Computed values

We ran r²SCAN+U on KCu5V3O13 (No. 2) and found that its Curie Weiss temperature is -27 K.

We ran DFT (r2SCAN) on RaGd2F8 (No. 12) and found that its Curie Weiss temperature is -0.37 K.

We ran r²SCAN+U on Na2FeH2F8 (C2/m) and found that its Curie Weiss temperature is 1.2 K.

When RbTlAgF6 (No. 5) is calculated with DFT (r2SCAN), the Curie Weiss temperature is 1.1 K.

When Tl4Ni7(PO4)6 (No. 8) is calculated with r²SCAN+U, the Curie Weiss temperature is -9.4 K.

We ran DFT (r2SCAN) on V2RhPd2 (No. 139) (remark: The state that began with all its spins parallel has lost its moments, and lies 23 meV per spin above this order in r2SCAN, which is far less than parallel spins do in the model. So its spins don't follow the model, and none of these values can be relied on) and found that its Curie Weiss temperature is -436 K.

We ran r²SCAN+U on Mn3(PO4)2 (No. 14) and found that its Curie Weiss temperature is -45 K.

When Fe7(HPO4)4(PO4)2 (No. 2) is calculated with r²SCAN+U, the Curie Weiss temperature is -2.8 K.

We ran DFT (r2SCAN) on Ba6Ca2Ru3TaO18 (P3m1) and found that its Curie Weiss temperature is -283 K.

We ran DFT (r2SCAN) on TlMnVS3 (No. 63) and found that its Curie Weiss temperature is -623 K.

We ran DFT (r2SCAN) on HfTi6In5 (Immm) (remark: With all its spins parallel, the crystal lies 16 meV per spin above this order in r2SCAN, which is far more than in the model. So its spins don't follow the model, and none of these values can be relied on) and found that its Curie Weiss temperature is 59 K.

When NbCoAu (Cmcm) is calculated with DFT (r2SCAN) (remark: With all its spins parallel, the crystal lies 24 meV per spin above this order in r2SCAN, which is far more than in the model. So its spins don't follow the model, and none of these values can be relied on), the Curie Weiss temperature is 265 K.

We ran DFT (r2SCAN) on Ti3Ta (Pmm2) and found that its Curie Weiss temperature is -41 K.

We ran r²SCAN+U on Na2Mn(CO3)(SO4) (No. 11) and found that its Curie Weiss temperature is -9.8 K.

We ran r²SCAN+U on Y2CoPdO6 (No. 14) and found that its Curie Weiss temperature is -1.9 K.

When WBr3Cl (No. 2) is calculated with r²SCAN+U+rVV10, the Curie Weiss temperature is -24 K.

When CaTiO(PO4) (No. 15) is calculated with r²SCAN+U, the Curie Weiss temperature is -1.4 K.

When Na3NiSc2O6 (C2/m) is calculated with r²SCAN+U, the Curie Weiss temperature is -1.5 K.

We ran r²SCAN+U+rVV10 on Rb2MgMnCl6 (No. 166) and found that its Curie Weiss temperature is -8.3 K.

When Fr3MoCl6 (No. 163) is calculated with r²SCAN+U+rVV10, the Curie Weiss temperature is -0.55 K.

When Sc10As3P3 (No. 189) is calculated with DFT (r2SCAN), the Curie Weiss temperature is 144 K.

We ran DFT (r2SCAN) on MnMoS4 (No. 187) and found that its Curie Weiss temperature is -1190 K.

When CsPb2TiCl8 (No. 2) is calculated with r²SCAN+U+rVV10, the Curie Weiss temperature is -0.041 K.

When Li2NbVS4 (No. 187) is calculated with DFT (r2SCAN), the Curie Weiss temperature is -1480 K.

We ran r²SCAN+U+rVV10 on CdI2-type VI2 (P-3m1) and found that its Curie Weiss temperature is 8.8 K. In the lab, it shows a Curie-Weiss temperature of -143 K (CdI2 type, magnetic susceptibility).